Within HSEsol, Ge2Te3 (space group C2/c, monoclinic) is found to have a net magnetization of 0.00 μB per atom.
Within r2SCAN+U, SrCuMn2O5 (space group P212121, orthorhombic) is found to have a net magnetization of 0.00 μB per atom.
RbMgFe2Br8 (space group P1, triclinic) was studied in r2SCAN+U+rVV10, where its net magnetization equals 0.08 μB per atom.
Within r2SCAN+rVV10, GaGeCO6 (space group P-1, triclinic) (remark: the magnetic order is undecided) is found to have a net magnetization of 0.06 μB per atom.
Within DFT-r2SCAN, Zr12Al3N4 (space group Pmm2, orthorhombic) is found to have a net magnetization of 0.00 μB per atom.
Y2MgVO6 (space group P21/c, monoclinic) was studied in r2SCAN+U, where its net magnetization equals 0.00 μB per atom.
WNi4Pt4 (space group I4/mmm, tetragonal) was studied in DFT-r2SCAN, where its net magnetization equals 0.23 μB per atom.
Within DFT-r2SCAN, Ti5Ge3 (space group P63/mcm) is found to have a net magnetization of 0.00 μB per atom.
Within DFT-r2SCAN, FeCo2Ni (space group I4/mmm, tetragonal) is found to have a net magnetization of 1.78 μB per atom.
Within DFT-r2SCAN, Cr2Rh6Pt (space group C2/m, monoclinic) is found to have a net magnetization of 0.00 μB per atom.
Fe5Co3Pt2(110) surface (space group P4/mmm, tetragonal) (7.7 Å film) was studied in DFT-HSE06, where its net magnetization equals 2.23 μB per atom.
Sc2Os3Co (space group R-3m) was studied in optB88-vdW, where its net magnetization equals 0.07 μB per atom.